Calculated properties

* AlNbIrTe5 [P63mc]: r2SCAN+rVV10 cell volume 441.3 Å³, number of formula units Z 2, volume per atom 27.58 Å³
* TaNbOs6C2 [P4/mmm]: DFT (r2SCAN) volume of the unit cell (10 atoms) 133.7 Å³, volume per atom 13.37 Å³
* TiMo5 [P-1]: DFT (r2SCAN) unit cell volume 93.61 Å³, number of atoms in the cell 6
* Ba2SrSO6 [Fm-3m]: DFT (LDA) volume of the unit cell (40 atoms) 526.1 Å³
* Au3InBi2 [Cmcm]: r2SCAN+rVV10 volume of the conventional unit cell (Z = 4) 580.8 Å³
* LuFe2Zn4 [I4/mmm]: DFT (r2SCAN) volume of the conventional unit cell 207.1 Å³, number of atoms in the cell 14
* Ba2PtCuSb2 [P-6m2]: hybrid DFT (HSE06) unit cell volume 178.0 Å³, number of atoms in the cell 6
* Mo4Se7Te [Cm]: PET-OMat-S+D3(BJ) (machine-learned potential) cell volume 489.2 Å³, number of formula units Z 2
* LiTi4O8 [Cm]: DFT (r2SCAN) unit-cell volume (Z = 2) 294.8 Å³
* tetragonal tungstic oxide [P4/ncc]: r2SCAN+rVV10 unit cell volume (Z = 4) 212.7 Å³, volume per atom 13.29 Å³
* MnP-type NiSi [Pnma]: DFT (PBEsol) cell volume (Z = 4) 94.44 Å³
* Ba2CoOsO6 [Fm-3m]: DFT (PBEsol) volume of the unit cell 506.4 Å³, number of atoms in the cell 40
* Ho3NTe3 [P21/c]: hybrid DFT (HSE06) conventional cell volume (Z = 4) 779.2 Å³
* lithium orthoantimonate [I-43m]: DFT (r2SCAN) cell volume 602.2 Å³, number of atoms in the cell 64, volume per atom 9.410 Å³
* potassium titanyl arsenate [Pna21]: hybrid DFT (HSE06) cell volume 935.7 Å³, number of formula units Z 8
* Pd2As [Cmc21]: PET-MAD-S 1.6 (machine-learned potential) unit cell volume 373.6 Å³, number of atoms in the cell 24